Simulation summary

## Ga4Al3InAs6Sb2 in Cm, #8, +2.4% axial strain along [100] at fixed cross-section
DFT-r2SCAN results
m_e*: 0.06 m₀

## Ag7Zn2Al3 in P2/m, #10
DFT-r2SCAN results
reflectivity for light of wavelength 450 nm: 71 %
reflectivity for light of wavelength 550 nm: 72 %
reflectivity for light of wavelength 633 nm: 75 %
reflectivity for light of wavelength 650 nm: 76 %

## MgNiSi in Pnma, #62
DFT-PBEsol results
ΔH_f: -0.5 eV atom⁻¹

## LuIr3B2(11-21) surface in P6/mmm, #191, terminated by a half-occupied layer of Ir over LuIr2B2
DFT-r2SCAN results
surface relaxation Δz of the outer Ir atoms (relative to the slab center, outward positive): -0.56 Å

## Zn4OS3 in P-43m
DFT-r2SCAN results
calculated direct gap E_g^dir: 1.54 eV

## V2Co3Rh3 in Pmmm, #47
DFT-r2SCAN results
interband contribution to ε_2 at 0.5 eV: 66
interband contribution to ε_2 at 0.75 eV: 53
interband contribution to ε_2 at 1 eV: 49
interband contribution to ε_2 at 1.25 eV: 48
interband contribution to ε_2 at 1.5 eV: 52
interband contribution to ε_2 at 2 eV: 46

## K2ThO3 in C2/m, #12
DFT-r2SCAN results
d_NN(Th–O): 2.34 Å
d_NN(K–O): 2.65 Å

## vacancy-ordered double perovskite Cs2PbCl6 in Fm-3m, #225
DFT-PBEsol results
B_0: 11 GPa

## chalcopyrite AgGaSe2 in I-42d, #122
DFT-r2SCAN results
cell length a: 6.018 Å
c: 10.99 Å
experiment: a = 5.985, c = 10.9 Å (chalcopyrite, 298 K)

## NiSiO3 in C2/c, #15, evaluated at temperature T = 300 K
r2SCAN+U results
median group speed of heat-carrying modes in the direction of best heat conduction: 3.0 km/s
median phonon lifetime (heat-carrying modes, κ_max direction): 3.8 ps

## solid solution of gallium in titanium at a temperature of 750 K
DFT-r2SCAN results
free energy of grain boundary segregation: -0.239 eV
minimum segregation energy: -0.183 eV
volume increase per atom of solute in solid solution: -3.823 Å^3

## Sc6CrSb2 in P-62m, #189, Mössbauer hyperfine parameters of 121Sb
DFT-r2SCAN results
Sb Mössbauer shift δ (w.r.t. InSb): 1.79 mm/s
EFG asymmetry parameter η at the Sb site: 0.00

## HfNi6Ga in P4/mmm, #123
DFT-r2SCAN results
reflectivity for light of wavelength 450 nm: 57 %
reflectivity for light of wavelength 550 nm: 63 %
reflectivity for light of wavelength 633 nm: 67 %
reflectivity for light of wavelength 650 nm: 67 %

## amorphous Ge28Te72
r2SCAN+rVV10 results
remark: a learned potential made the glass; this method failed its lab check; its conductivities tend to be low
Allen–Feldman (AF) thermal conductivity at room temperature: 0.133 W/mK
coefficient of thermal diffusivity at room temperature: 0.113 mm²/s

## Sm3(BO3)S3 in P-1, #2, evaluated at temperature T = 600 K
DFT-r2SCAN results
κ_ph ∥ a: 1.9 W/mK
κ_lat (b axis): 1.5 W/mK
c-axis lattice thermal conductivity: 1.7 W/mK

## Heusler TaNi2Al, +1% (001) biaxial strain
DFT-r2SCAN results
lowest optical phonon frequency at Γ (imaginary shown as negative): 122.8 1/cm

## C12H10Cl3P in C2/c
r2SCAN+rVV10 results
hole effective mass m_h* at 11° from the (001) normal: 4.1 m₀
hole mass 11° off the a-axis: 9.8 m₀
m_h* (∥ b): 20 m₀

## Y2MgRh2 in Immm
DFT-r2SCAN results
11 component of the elastic stiffness tensor in Voigt notation: 136 GPa
12 component of the elastic stiffness tensor in Voigt notation: 78.7 GPa
13 component of the elastic stiffness tensor in Voigt notation: 80.1 GPa
22 component of the elastic stiffness tensor in Voigt notation: 177 GPa
23 component of the elastic stiffness tensor in Voigt notation: 47.0 GPa
33 component of the elastic stiffness tensor in Voigt notation: 149 GPa

## Al3As2Sb in P1, neutral As vacancy (site 1 of 4), 24-atom cell, from the pure elements
DFT-r2SCAN results
defect formation enthalpy ΔH_f: 4.2 eV

## Ba2TiTaO6 in P4/mmm, plane: (0 0 1), along: 1 0 0
DFT-r2SCAN results
ideal shear strength on the (001) plane along the a axis: 20.4 GPa
shear strain at peak stress: 22 %

## Ca2In2S5 in P-3m1, sheet, 2 layers
PET-OMAD-S+D3(BJ) (machine-learned potential) results
cleavage energy: 0.4 J m-2

## Fe3Mn2PdNi6 in Pmm2, #25
HSE12s results
remark: doubtful: the cell isn't fully relaxed
DOS within ~0.4 eV of E_F: 0.386 states/eV per atom
degree of spin polarisation around E_F: -38.68 %
highest spin moment of any atom: 4.379 μB

## Nd2Cu(SO4)2(TeO3)2 in P-1
r2SCAN+U results
d_NN(S–O): 1.46 Å
d_NN(Te–O): 1.89 Å
d_NN(Cu–O): 1.95 Å
d_NN(Nd–O): 2.39 Å

## Lu2Ge2O5 in P-3m1, #164
r2SCAN+rVV10 results
strong-absorption edge at α = 10 × 10⁴ cm⁻¹: 2.483 eV
reflectance R at λ = 589 nm: 22.34 %
refractive index at 589 nm: 2.737
k (589 nm): 0.364
refractive index at 193 nm: 1.970
k (193 nm): 1.189

## RbLiHgTe2 in Cmme, #67
DFT-r2SCAN results
atomic volume: 35 A^3/atom

## Rh2Zn6Ga in C2/m, #12
DFT-r2SCAN results
11 component of the elastic stiffness tensor in Voigt notation: 179 GPa
12 component of the elastic stiffness tensor in Voigt notation: 97.5 GPa
13 component of the elastic stiffness tensor in Voigt notation: 109 GPa
22 component of the elastic stiffness tensor in Voigt notation: 184 GPa
23 component of the elastic stiffness tensor in Voigt notation: 136 GPa
33 component of the elastic stiffness tensor in Voigt notation: 169 GPa

## PtGe2 in Pnnm, #58, +3.6% uniaxial deformation along [001]
DFT-r2SCAN results
lowest optical phonon frequency at Γ (imaginary shown as negative): 81.08 1/cm

## CdZn4S4Se in Imm2
DFT-PBEsol results
lowest optical phonon frequency at Γ (imaginary shown as negative): 49.98 1/cm
⟨ε_∞⟩: 6.446
κ_l,avg (300 K): 11.66 W/mK
isotopically pure lattice thermal conductivity κ_pure at room temperature, averaged over x, y and z: 12.18 W/mK
static refractive index n(0) averaged over directions: 2.539

## cubic BAs in F-43m, #216, pair made of an arsenic-on-boron antisite and a hydrogen interstitial
DFT-r2SCAN results
binding energy of the complex (positive = bound) for (As_B-H_i)^{•} formed from As_B^{•} + H_i^{×}: 1.53 eV
binding energy of the complex (positive = bound) for (As_B-H_i)^{×} formed from As_B^{•} + H_i′: 1.12 eV
binding energy of the complex (positive = bound) for (As_B-H_i)′ formed from As_B^{×} + H_i′: 0.74 eV

## omega-phase Zr
revTPSS results
DOS within ~0.2 eV of E_F: 0.980 states/eV per atom
⟨v_F⟩: 3.269 10⁵ m/s

## YV2Ru2 in I4/mmm
DFT-r2SCAN results
avg. Bader charge (Y): 1.71 e
avg. Bader charge (V): 0.85 e
avg. Bader charge (Ru): -1.70 e

## Li2IrIn in F-43m, #216
DFT-r2SCAN results
N(E_F): 0.29 per eV per atom